DFT results

At the r²SCAN+rVV10 level, Ba2PtAs2 [C2/m] shows a small-sphere absorption in water over the 400–700 nm range of 16 μm²/μm³ and a small-sphere absorption in water over the 700–1350 nm range of 6.5 μm²/μm³.

At the r²SCAN+rVV10+SOC level, GeAs2Te4 [R-3m] (-2.4% [1-100] uniaxial strain) shows a computed electronic band gap of 0.15 eV.

At the MN15-L level, Rb2PdO2 [Immm] shows an electron effective mass of 1.86 m₀.

According to DFT-r2SCAN, ScAl4N5 [R3m] has a formation enthalpy of -1.64 eV per atom.

According to GW (G₀W₀@r²SCAN), SnGeSi2 [I-42d] has a computed electronic band gap of 1.15 eV.

At the DFT-r2SCAN level, Ti4Pt2Zn5 [P2/m] shows a nearest-neighbour spacing d(Zn–Zn) of 2.52 Å, a dNN(Pt–Zn) of 2.59 Å and a dNN(Ti–Pt) of 2.67 Å.

At the DFT-r2SCAN level, SmCu4Al8 [I4/mmm] shows a mean Sm Bader volume of 18.5 Å3, a mean Cu Bader volume of 18.3 Å3 and a mean Al Bader volume of 13.1 Å3.

At the DFT-HSE06 level, rubidium dihydrogen phosphate [I-42d] shows a computed electronic band gap of 7.33 eV.

According to DFT-r2SCAN, Sc2Mg3Fe2 [Cmmm] has a formation enthalpy of -0.01 eV per atom.

According to r²SCAN+U, MnSnF4 [C2/c] has an energy above hull (E_hull) of 94 meV per atom, a mass per unit volume of 4.71 g/cc and a ΔHf (incl. SOC) of -2.585 eV per atom.

According to PET-OMat-S (machine-learned potential), TiV2MoO6 [R3] (biaxially strained by -1.2% in the (11-20) plane) has a lowest optical-branch frequency at the BZ center (negative for an imaginary mode) of 193.7 cm^-1.

At the PBEsol+DMFT level, a substitutional magnesium impurity at the iron site (Mg_Fe) in Sr2FeO3F [I4mm] (1 of 4 replaced) shows a maximum long-time d-shell magnetic moment in the paramagnetic phase of 4.504 μB and a largest instantaneous d-shell moment m_inst of 4.559 μB.